Computed values

[PBE+D3(BJ)] monoclinic HfZrSe2Te2 (space group Pm, #6): unit cell volume = 159.0 Å³, number of atoms in the cell = 6
[r2SCAN+rVV10] Cs2HgZn2Se4 (space group C2/m): unit-cell volume = 522.4 Å³, number of atoms in the cell = 18
[rev-vdW-DF2] monoclinic ordered Sn0.5Ge0.5Te (space group Cm, #8): unit cell volume (8 atoms) = 239.8 Å³, volume per atom = 29.98 Å³
[r2SCAN+rVV10] cubic LiPtSb (space group F-43m, #216): volume of the unit cell (Z = 4) = 228.5 Å³
[DFT-PBEsol] monoclinic HfTiNi2Si2 (space group Cm, #8): conventional cell volume = 177.8 Å³, number of atoms in the cell = 12
[SG4] orthorhombic Cu2GeSe3: unit-cell volume = 253.3 Å³, number of formula units Z = 2
[DFT (r2SCAN)] marcasite FeS2 (space group Pnnm): volume of the conventional unit cell (Z = 2) = 80.88 Å³
[DFT-PBEsol] ScTaO4 (space group Cmmm): cell volume V = 141.4 Å³, number of formula units Z = 2